Simulation summary

Formula & Symmetry & Method & Remark & Result \\
\hline
Cd2 Se3 Zn1 & P3m1 & DFT-r2SCAN & - & cell volume 320.9 Å³; number of formula units Z 2 \\
Cu3 S2 & R32 & DFT-r2SCAN & - & cell volume (hexagonal axes) 226.6 Å³; number of atoms in the cell 15; volume per atom 15.11 Å³ \\
Fe2 O3 & C2/m & r2SCAN+U+rVV10 & - & cell volume (Z = 16) 868.0 Å³ \\
O3 Sb2 & Fd-3m & r2SCAN+rVV10 & - & cell volume 1366 Å³; number of formula units Z 16; volume per atom 17.08 Å³ \\
Cu1 P1 Sb1 Sr2 & Cmc2_1 & r2SCAN+rVV10 & - & cell volume 545.0 Å³; number of formula units Z 4; volume per atom 27.25 Å³ \\
Ag1 Ga1 Mn2 S4 & Pmn2_1 & DFT-r2SCAN & - & cell volume 344.2 Å³; number of atoms in the cell 16 \\
Br3 I3 La1 Li3 & P1 & r2SCAN+rVV10 & - & cell volume (10 atoms) 311.8 Å³ \\
SiC & P63/mmc & DFT-r2SCAN & - & cell volume (4 atoms) 33.23 Å³ \\
Pd3Si & I-4 & DFT-r2SCAN & - & cell volume (32 atoms) 457.9 Å³ \\
Au1 Pd4 & I4/mmm & DFT-PBEsol & - & cell volume 151.4 Å³; number of formula units Z 2; volume per atom 15.14 Å³ \\
Cd2 In1 N1 & P6_3/mmc & DFT (LDA) & - & cell volume 144.6 Å³; number of formula units Z 2 \\
Lu2 O6 Te1 & P4_2/mnm & DFT-HSE06 & - & cell volume (Z = 2) 235.1 Å³ \\
Gd2 Ir1 O5 & Pnma & DFT-r2SCAN & - & cell volume 449.9 Å³; number of formula units Z 4 \\
Bi4Te5S & Cm & r2SCAN+rVV10 & - & cell volume 672.4 Å³; number of atoms in the cell 20; volume per atom 33.62 Å³ \\
BaTiF6 & Fm-3m & SCAN+rVV10 & - & cell volume 704.0 Å³; number of atoms in the cell 32 \\
ScAlB2N4 & P-6m2 & rev-vdW-DF2 & - & cell volume 88.04 Å³; number of formula units Z 1 \\
Nb1 Rh4 Sc1 & F-43m & optPBE-vdW & - & cell volume (24 atoms) 388.5 Å³ \\
Ca2 O6 Re1 Ti1 & P-1 & DFT-r2SCAN & - & cell volume 222.2 Å³; number of atoms in the cell 20; volume per atom 11.11 Å³ \\
α-Hf & - & DFT-r2SCAN & - & cell volume (2 atoms) 44.66 Å³ \\
O4 Ru1 W1 & I4_1md & DFT (LDA) & - & cell volume (Z = 4) 253.8 Å³ \\
B1 Ru6 Ti2 & Fm-3m & HSE12 & - & cell volume 471.7 Å³; number of formula units Z 4; volume per atom 13.10 Å³ \\
In1 S2 Sb3 Te4 & Pm & HSE06+D3 & doubtful: the cells may differ in a second way, such as a distortion that only some of them made, so their differences needn't come from the stated change & cell volume 302.3 Å³; number of formula units Z 1 \\
Ba6PdAu2 & Pnnm & DFT-r2SCAN & - & cell volume 864.9 Å³; number of formula units Z 2; volume per atom 48.05 Å³ \\
Ga3 In12 Sn1 & Pmmm & DFT-r2SCAN & - & cell volume 398.2 Å³; number of atoms in the cell 16 \\